First-principles data

Calculations on Au2 La6 Zn1 (space group #71) with r2SCAN yield an average atomic basin volume of lanthanum from Bader analysis of 30.3 Å^3, an average atomic basin volume of gold from Bader analysis of 31.9 Å^3 and an average atomic basin volume of zinc from Bader analysis of 33.9 Å^3.
With r2SCAN+U, we obtain for Nb1 O8 Ti3 (space group #10) an average atomic basin volume of titanium from Bader analysis of 7.0 Å^3, an average atomic basin volume of niobium from Bader analysis of 9.5 Å^3 and an average atomic basin volume of oxygen from Bader analysis of 12.4 Å^3.
With r2SCAN+U, we obtain for Ce1 Cl4 Cs1 (space group #63) an average atomic basin volume of cesium from Bader analysis of 39.8 Å^3, an average atomic basin volume of cerium from Bader analysis of 20.2 Å^3 and an average atomic basin volume of chlorine from Bader analysis of 37.0 Å^3.
Calculations on Cl7 Hg2 K1 Rb2 (space group #139) with r2SCAN+rVV10 yield an average atomic basin volume of rubidium from Bader analysis of 29.5 Å^3, an average atomic basin volume of potassium from Bader analysis of 24.3 Å^3, an average atomic basin volume of mercury from Bader analysis of 18.8 Å^3 and an average atomic basin volume of chlorine from Bader analysis of 32.9 Å^3.
With r2SCAN, we obtain for Ag2 Ba1 Ga5 (space group #71) an average atomic basin volume of barium from Bader analysis of 26.4 Å^3, an average atomic basin volume of silver from Bader analysis of 22.0 Å^3 and an average atomic basin volume of gallium from Bader analysis of 19.6 Å^3.
Calculations on antiperovskite La3SnN with r2SCAN+rVV10 yield an average atomic basin volume of lanthanum from Bader analysis of 24.3 Å^3, an average atomic basin volume of tin from Bader analysis of 44.2 Å^3 and an average atomic basin volume of nitrogen from Bader analysis of 14.6 Å^3.
With r2SCAN, we obtain for Y3As2P (space group P-3m1) an average atomic basin volume of yttrium from Bader analysis of 15.4 Å^3, an average atomic basin volume of arsenic from Bader analysis of 33.4 Å^3 and an average atomic basin volume of phosphorus from Bader analysis of 31.7 Å^3.
Calculations on Bi2 La6 Si1 Te3 (space group #12) with r2SCAN+rVV10 yield an average atomic basin volume of lanthanum from Bader analysis of 24.8 Å^3, an average atomic basin volume of silicon from Bader analysis of 38.9 Å^3, an average atomic basin volume of bismuth from Bader analysis of 45.2 Å^3 and an average atomic basin volume of tellurium from Bader analysis of 44.2 Å^3.
With r2SCAN, we obtain for Fe2 In1 Pd9 (space group #123) an average atomic basin volume of iron from Bader analysis of 10.8 Å^3, an average atomic basin volume of palladium from Bader analysis of 15.9 Å^3 and an average atomic basin volume of indium from Bader analysis of 14.5 Å^3.
With r2SCAN, we obtain for In1 Mg1 (space group #8) an average atomic basin volume of magnesium from Bader analysis of 9.1 Å^3 and an average atomic basin volume of indium from Bader analysis of 37.7 Å^3.
With r2SCAN+rVV10, we obtain for Ag1 Cs1 Pu2 S4 (space group #63) an average atomic basin volume of cesium from Bader analysis of 33.8 Å^3, an average atomic basin volume of silver from Bader analysis of 19.2 Å^3, an average atomic basin volume of plutonium from Bader analysis of 21.1 Å^3 and an average atomic basin volume of sulfur from Bader analysis of 28.7 Å^3.
Calculations on As2 Hf1 K2 O8 (space group #147) with r2SCAN yield an average atomic basin volume of potassium from Bader analysis of 20.7 Å^3, an average atomic basin volume of hafnium from Bader analysis of 9.9 Å^3, an average atomic basin volume of arsenic from Bader analysis of 7.6 Å^3 and an average atomic basin volume of oxygen from Bader analysis of 17.2 Å^3.
With r2SCAN+rVV10, we obtain for Ag2 Hg1 I2 Se1 (space group #36) an average atomic basin volume of silver from Bader analysis of 24.5 Å^3, an average atomic basin volume of mercury from Bader analysis of 26.7 Å^3, an average atomic basin volume of selenium from Bader analysis of 29.4 Å^3 and an average atomic basin volume of iodine from Bader analysis of 42.8 Å^3.
Calculations on Y7OsBr12 (space group R-3) with r2SCAN+rVV10 yield an average atomic basin volume of yttrium from Bader analysis of 16.2 Å^3, an average atomic basin volume of osmium from Bader analysis of 39.1 Å^3 and an average atomic basin volume of bromine from Bader analysis of 38.2 Å^3.
With r2SCAN, we obtain for ScPd6In8 (space group R-3) an average atomic basin volume of scandium from Bader analysis of 11.3 Å^3, an average atomic basin volume of palladium from Bader analysis of 20.7 Å^3 and an average atomic basin volume of indium from Bader analysis of 20.6 Å^3.
Calculations on Al1 Mn3 Ni4 (space group #139) with r2SCAN yield an average atomic basin volume of manganese from Bader analysis of 11.0 Å^3, an average atomic basin volume of nickel from Bader analysis of 14.5 Å^3 and an average atomic basin volume of aluminum from Bader analysis of 6.6 Å^3.